| crystal | symmetry | method | result |
|---|---|---|---|
| AgAs2 | Pca21 | HSE | cell volume 562.3 Å³; number of atoms in the cell 24; volume per atom 23.43 Å³ |
| SrPbAsI | Pmm2 | PBE+D3 | cell volume 185.2 Å³; number of atoms in the cell 4; volume per atom 46.31 Å³ |
| SrSc2In3 | P4/mmm | r²SCAN | cell volume (6 atoms) 153.2 Å³; volume per atom 25.53 Å³ |
| VNi3 | P63/mmc | r²SCAN | cell volume (Z = 4) 175.2 Å³; volume per atom 10.95 Å³ |
| CaRh3SnGe | P-6m2 | r²SCAN | cell volume 110.8 Å³; number of atoms in the cell 6 |
| RbNdFe4As4 | P4/mmm | GGA-PBE | cell volume (Z = 1) 194.9 Å³ |
| ZnVGe | P4/nmm | GGA-PBEsol | cell volume 87.67 Å³; number of formula units Z 2; volume per atom 14.61 Å³ |
| SrPbTi2SnO8 | Cm | MACE-MPA-0 (machine-learned potential) | cell volume (26 atoms) 378.8 Å³ |
| CaZnAsCl | R-3m | PET-OMAD-S+D3(BJ) (machine-learned potential) | cell volume (hexagonal axes) 517.4 Å³; number of atoms in the cell 24; volume per atom 21.56 Å³ |
| SrIr2Al9 | I41/amd | r²SCAN | cell volume 807.4 Å³; number of atoms in the cell 48 |
| TaWOsB | Cmc21 | GGA-PBEsol | cell volume 209.1 Å³; number of atoms in the cell 16 |
| VMoB2 | Cm | r²SCAN | cell volume 310.3 Å³; number of formula units Z 8 |
| In2Al2N3As | Cm | r²SCAN | cell volume (16 atoms) 248.7 Å³ |
| ordered MoSSe0.5Te0.5 | P3m1 | PBE+D3(BJ) | cell volume 116.0 Å³; number of atoms in the cell 6 |
| K2Mn3HfF12 | R-3m | PBE+U | cell volume (hexagonal axes, 54 atoms) 1006 Å³; volume per atom 18.63 Å³ |
| Co5Ir2 | C2/m | PET-OMat-S (machine-learned potential) | cell volume (14 atoms) 165.2 Å³ |
| La2Ni16Al | R3m | r²SCAN | cell volume (hexagonal axes) 733.0 Å³; number of atoms in the cell 57 |
| ordered Zr0.75Ti0.25O2 | I-42m | r²SCANh | cell volume 263.8 Å³; number of atoms in the cell 24 |
| WPdNi2Ge2 | P4mm | r²SCAN | cell volume 81.33 Å³; number of formula units Z 1 |
| Hf2CoPt2Si4 | Imm2 | GGA-PBEsol | cell volume (Z = 2) 299.5 Å³; volume per atom 16.64 Å³ |
| cubic WSnO4 | - | r²SCAN | cell volume 396.4 Å³; number of atoms in the cell 24; volume per atom 16.52 Å³ |
| ordered PbHf0.5Ti0.5O3 | R3m | SevenNet-l3i5 (machine-learned potential) | cell volume (hexagonal axes) 409.7 Å³; number of atoms in the cell 30 |
| PbBiSbO6 | P312 | SCAN | cell volume (9 atoms) 137.7 Å³; volume per atom 15.30 Å³ |
| PtPdSi2 | P21/m | PET-OMat-S (machine-learned potential) | cell volume 121.7 Å³; number of atoms in the cell 8 |
| TeCl4 | C2/c | rVV10 | cell volume 2333 Å³; number of formula units Z 16 |
| Cd5HgS3Se3 | P3m1 | GGA-PBEsol | cell volume 319.3 Å³; number of atoms in the cell 12; volume per atom 26.61 Å³ |
| LaRu2Si2B | P4/mmm | BEEF-vdW | cell volume (Z = 1) 94.74 Å³ |
| BN | P63/mmc | PET-OMAD-S (machine-learned potential) | cell volume (4 atoms) 21.01 Å³ |
| LaScTaNbO8 | I-4 | r²SCAN | cell volume 300.2 Å³; number of atoms in the cell 24 |
| ordered Cd0.5Zn0.5GeAs2 | I-4 | r²SCAN | cell volume (16 atoms) 382.7 Å³ |
| Ru6Cd5P | Immm | GGA-PBEsol | cell volume (Z = 2) 375.0 Å³ |
| Sr3ZnO4 | Pm-3m | GGA-PBEsol | cell volume (Z = 1) 123.6 Å³; volume per atom 15.45 Å³ |